crystal	space group	functional	result
Zr2NiPtCu2In2	P-4m2	r2SCAN meta-GGA	resistivity × MFP, worst axis 22.5 ×10⁻¹⁶ Ω m²
Fe2TaSi	Cmcm	r2SCAN meta-GGA	resistivity × MFP, worst axis 28.9 ×10⁻¹⁶ Ω m²
Ba3Pt2Au4	C2/m	r2SCAN meta-GGA	resistivity × MFP, worst axis 68.3 ×10⁻¹⁶ Ω m²
YbNi4P2	P4_2/mnm	r2SCAN meta-GGA	resistivity × MFP, worst axis 15.0 ×10⁻¹⁶ Ω m²
Ta5B2As	I4/mcm	r2SCAN meta-GGA	resistivity × MFP, worst axis 27.1 ×10⁻¹⁶ Ω m²
HoCd2	P6/mmm	r2SCAN meta-GGA	resistivity × MFP, worst axis 14.8 ×10⁻¹⁶ Ω m²
Mo4InGaC2	P-6m2	r2SCAN meta-GGA	resistivity × MFP, worst axis 61.5 ×10⁻¹⁶ Ω m²
V12AlSb3	Pmmm	r2SCAN meta-GGA	resistivity × MFP, worst axis 21.1 ×10⁻¹⁶ Ω m²; current spin polarisation P 1 %
Sr2ZnRuO6	P2_1/c	r2SCAN meta-GGA	resistivity × MFP, worst axis 42.1 ×10⁻¹⁶ Ω m²; current spin polarisation P 100 %
Mg6Ga5N	R-3c	r2SCAN meta-GGA	resistivity × MFP, worst axis 32.1 ×10⁻¹⁶ Ω m²
SrCaN	C2/m	r2SCAN+rVV10	resistivity × MFP, worst axis 307 ×10⁻¹⁶ Ω m²
La6CuGa5	Cmmm	r2SCAN meta-GGA	resistivity × MFP, worst axis 29.5 ×10⁻¹⁶ Ω m²
Ti2TaZn3	P4/mmm	r2SCAN meta-GGA	resistivity × MFP, worst axis 28.7 ×10⁻¹⁶ Ω m²
SrTiGe3	P63/mmc	r2SCAN meta-GGA	resistivity × MFP, worst axis 37.4 ×10⁻¹⁶ Ω m²; current spin polarisation P -23 %
Y2In3Ge3	Pmmm	r2SCAN meta-GGA	resistivity × MFP, worst axis 12.4 ×10⁻¹⁶ Ω m²
Sr2Mg2Ni15	R-3m	r2SCAN meta-GGA	resistivity × MFP, worst axis 17.1 ×10⁻¹⁶ Ω m²; current spin polarisation P 56 %